According to DFT-PBEsol, Ca3Zr3Te3S2O16 (P1) (intermediate pair configuration) has an E(pair) − E(isolated defects) of -0.166 eV. According to SevenNet-0+D3(BJ) (machine-learned potential), TiGa6AlAs8 (P1) (dopants on mutually distant sites) has an E(pair) − E(isolated defects) of -0.175 eV. According to GAM, CdIn7Se8 (P-6m2) (close pair) (remark: doubtful: it includes the strain energy of another functional's geometry) has an E(pair) − E(isolated defects) of -0.994 eV. At the PET-MAD-S 1.6 (machine-learned potential) level, Hf11WO3 (P1) (dopants on mutually distant sites) shows an E(pair) − E(isolated defects) of -0.029 eV.